DFT results

| Compound | Space group | Case | Theory | Remark | Result |
|---|---|---|---|---|---|
| triclinic WTbO4Br | P-1, triclinic | - | r²SCAN shifted to the HSE06 gap | - | n(0) 1.95; optical dielectric constant 3.81; refractive index at 589 nm 2.00; zero-frequency electronic birefringence Δn(0) 0.109; birefringence at a wavelength of 589 nm 0.119; reciprocal dispersive power 31 |
| trigonal AlSiSb | P-3m1, trigonal | - | BLYP | - | density of states N(E) averaged over approximately E_F ± 0.2 eV 0.061 states/eV per atom |
| monoclinic CdCuO2 | P2/c, monoclinic | - | HSE06 | - | computed band-gap energy 1.2 eV |
| monoclinic ZnAu2RhBa8 | P2/m, monoclinic | - | r²SCAN | - | unsigned on-site spin magnetic moment (Zn, w/ SOC) 0.19 μB |
| orthorhombic Ba4PI3 | Cmmm, orthorhombic | - | HSE06 | - | computed band-gap energy 0.0 eV |
| monoclinic Al7BN8 | Cm, monoclinic | Mg at an interstitial site | HSE06 | - | (2+/+) CTL above the VBM 2.94 eV; (2+/+) CTL below the CBM 2.12 eV |
| monoclinic Bi6HfO16P2 | C2, monoclinic | CB electrons | HSE06+SOC | - | maximum power factor divided by relaxation time at room temperature 6.1 ×10¹⁰ W/(m K² s); maximum power factor divided by relaxation time at 600 K 13 ×10¹⁰ W/(m K² s); maximum power factor divided by relaxation time at 900 K 17 ×10¹⁰ W/(m K² s) |
| orthorhombic CoMoAs | Pnma, orthorhombic | - | r²SCAN | - | volume per atom 13 Å3/atom |
| monoclinic C14H20N2O2S | P21, monoclinic | - | HSE06 | - | computed band-gap energy 5.0 eV |
| tetragonal Ir2Ta | I41/amd, tetragonal | - | r²SCAN | - | Ta–Ir nearest-neighbor distance 2.70 angstrom |
| tetragonal CdCuAgSiS4 | I-4, tetragonal | - | r²SCAN | - | conduction-band Fröhlich electron–phonon coupling constant 0.499; binding energy of the electron polaron 16 meV; electron effective mass including polaronic renormalisation 0.23 m_0; Fröhlich polaron coupling constant for holes 1.05; h⁺ polaron binding energy 33 meV; polaronic hole mass 1.3 m_0 |
| monoclinic HgAg2GeTe2Se2 | C2, monoclinic | CB electrons | HSE06+SOC | - | thermoelectric power at 900 K and a carrier density of 1e+18 cm⁻³ -252 uV/K; thermoelectric power at 900 K and a carrier density of 1e+19 cm⁻³ -205 uV/K; thermoelectric power at 900 K and a carrier density of 1e+20 cm⁻³ -134 uV/K |
| orthorhombic Co5Mn | Cmmm, orthorhombic | - | r²SCAN | - | stiffness matrix element C44 129 GPa; stiffness matrix element C55 108 GPa; stiffness matrix element C66 127 GPa |
| MgAu3Zn2 | P4/mmm | - | r²SCAN | - | real part of the dielectric function at 633 nm -16; imaginary permittivity ε″ at 633 nm 22 |
| tetragonal Cu8BaP4 | I4/m, tetragonal | - | r²SCAN | - | modulus of rigidity 41 GPa; E 109 GPa |
| cubic AlTcTi2 | Fm-3m, cubic | - | r²SCAN | - | surface energy γ of the lowest-energy face in its most stable termination 2.12 J m-2; work function of the most stable termination of the lowest-energy surface 4.54 eV |
| rhombohedral InEr3K4O8 | R-3m, rhombohedral | - | r²SCAN | - | m*_DOS (electrons) 0.40 m_0; conduction-band effective DOS at room temperature 6.3e+18 cm^-3; energy of the next conduction band above the lowest one 1.18 eV |
| BaTiPt | P4/nmm | Ni substituting for Pt, 1 in 8 | MS0 | doubtful: it includes the strain energy of another functional's geometry | ΔE_sub 2.0 eV |
| rhombohedral Zn2Ag15Sr2 | R-3m, rhombohedral | - | r²SCAN | - | bare intraband plasma frequency ħω_p 5.10 eV; minimum unscreened plasma energy over polarizations 4.66 eV; lowest-energy plasmon 7.23 eV; plasmonic figure of merit −ε′/ε″ at 633 nm 2.8; α_s (opaque sample) 16 %; fraction of daylight transmitted by a 10-nm-thick film 45 % |
| Ga8As7P | F-43m | - | r²SCAN | - | formation energy relative to the convex hull 3 meV per atom; cohesion energy 3.35 eV atom⁻¹; ρ 5.15 g cm⁻³ |
| V5SiB2 T2 phase | - | - | r²SCAN | - | plasma frequency ω_p 3.1 eV; ⟨v_F²⟩^(1/2) 0.31 ×10⁶ m/s; logarithmic average phonon frequency ω_log 36 meV; α²F(ω)/ω-weighted RMS phonon energy 41 meV; λ⟨ω²⟩ 360 meV²; phonon energy at 50% of the integrated e-ph coupling strength λ 35 meV |
| FeCoAlGe | F-43m | - | r²SCAN | - | absorption cross section per unit volume of a small sphere in water from 400 to 700 nm 18 μm²/μm³; absorption cross section per unit volume of a small sphere in water from 700 to 1350 nm 4.6 μm²/μm³ |
| monoclinic Bi2La4AsP | P2/m, monoclinic | - | r²SCAN+rVV10 | - | interband ε_2 at 3 eV 11; interband ε_2 at 5 eV 8.7 |
| ZnGaSnSb3 | Imm2 | - | r²SCAN+SOC | The undoped crystal's own electrons and holes change the coefficient by 10 μV/K or more up to 10¹⁹ per cm³ at 300 K, up to 10²⁰ at 600 K and up to 10²⁰ at 900 K, and the second set's often at heavier doping and lower temperature too. Those values, of which some even have their sign reversed, hang on the gap, and on giving electrons and holes the same relaxation time. r2SCAN can close a real gap | S (undoped, 300 K) -85 uV/K; S (undoped, 600 K) -107 uV/K; S (undoped, 900 K) -96 uV/K |
| tetragonal CuZr3 | P4/mmm, tetragonal | absolute temperature 300 K | r²SCAN | metallic, and in good metals electrons carry most of the heat; the lattice part leaves out scattering by electrons, so may be too high | electronic thermal conductivity from the Wiedemann–Franz law at room temperature 16 W/(m K); phonon thermal conductivity (κ_ph) 3.3 W/(m K); monoisotopic lattice thermal conductivity 3.4 W/(m K); lattice thermal conductivity including grain-boundary scattering (100 nm grains) 2.8 W/(m K); lattice component of thermal diffusivity 1.7 mm²/s; volumetric specific heat at constant volume 1.97 MJ/(m³ K); heat-capacity-weighted phonon–phonon linewidth in per cent of frequency 4.2 |
| rhombohedral RhFeTl2O6 | R3, rhombohedral | - | r²SCAN+U | - | density of electronic states at ε_F 0.025 per eV per atom |
| Ag2ZnSiS4 | Pc | +3% uniaxial strain along [010] | PBEsol | - | direction-averaged hole mass m_h (harmonic mean) 0.784 m_0; strain energy E_s 3.235 meV per atom; uniaxial stress (tension positive) 1.793 GPa |
| xenotime-type holmium arsenate | - | As interstitial, in the growth limit that most favours this defect | r²SCAN with HSE06 band edges | - | energy of defect formation with the Fermi level at the gap centre 4.05 eV |
| tetragonal Sn(100) on top of hexagonal Mg(0001), coincidence cell 2 | - | - | r²SCAN+rVV10 | - | interface separation energy 1.22 J m-2; shortest nearest-neighbour distance across the interface 2.90 angstrom; ΔΦ (Sn relative to Mg) 0.332 eV |
| monoclinic PaPb2K3S6 | C2/m, monoclinic | - | r²SCAN+rVV10 | - | root-mean-square displacement of K along one axis at 298 K 0.136 angstrom; root-mean-square displacement of Pb along one axis at 298 K 0.119 angstrom; root-mean-square displacement of Pa along one axis at 298 K 0.086 angstrom; root-mean-square displacement of S along one axis at 298 K 0.110 angstrom |
| triclinic Al2MgSi6O16 | P1, triclinic | positive charge carriers (holes) | HSE06+SOC | The holes are so heavy that they may hop rather than move in bands, which the calculation assumes | thermoelectric power at room temperature and a carrier density of 1e+18 cm⁻³ 704 uV/K; thermoelectric power at room temperature and a carrier density of 1e+19 cm⁻³ 506 uV/K; thermoelectric power at room temperature and a carrier density of 1e+20 cm⁻³ 308 uV/K; thermoelectric power at room temperature and a carrier density of 1e+21 cm⁻³ 114 uV/K |
| monoclinic NiLiOF2 | P21/c, monoclinic | - | r²SCAN+U | - | formation energy relative to the convex hull 121 meV per atom; ρ 4.14 g cm⁻³ |